DFT results

compound & space group & theory & remark & result \\
\hline
MgCaF4 & I4_1/a & SevenNet-0 (machine-learned potential) & - & unit cell volume (24 atoms) 310.9 Å³ \\
TiNbMnCo & P4mm & DFT-r2SCAN & - & unit cell volume (Z = 1) 55.04 Å³ \\
Al2Zn3Se6 & R3 & SevenNet-0 (machine-learned potential) & - & unit cell volume (hexagonal axes, 33 atoms) 816.0 Å³ \\
TlRbCsSb & Imm2 & PET-OMat-S+D3(BJ) (machine-learned potential) & doubtful: it relaxed to a cell whose proportions differ from the given one's by over 8% & unit cell volume (Z = 2) 333.2 Å³ \\
TaNi3GeSi3 & Pm & PET-OMat-S (machine-learned potential) & - & unit cell volume 108.7 Å³; number of formula units Z 1 \\
Mg4Te3S & Pm-3m & DFT-PBEsol & - & unit cell volume 190.9 Å³; number of formula units Z 1 \\
AlNb4C3 MAX phase & - & DFT-PBE & - & unit cell volume (16 atoms) 208.2 Å³ \\
In7BAs8 & Pmm2 & GFN1-xTB (tight binding) & - & unit cell volume 401.8 Å³; number of atoms in the cell 16 \\
SnPbSr2O6 & P4/mmm & DFT-PBEsol & - & unit cell volume 142.8 Å³; number of atoms in the cell 10 \\
LiMgIr8Zn2Ga4 & I4/mmm & DFT-r2SCAN & - & unit cell volume (Z = 2) 435.6 Å³ \\
SnGeS3 & P-31m & rev-vdW-DF2 & - & unit cell volume (Z = 2) 230.4 Å³ \\
GeBiSbTe4 & I-4m2 & LAK & - & unit cell volume (14 atoms) 493.5 Å³ \\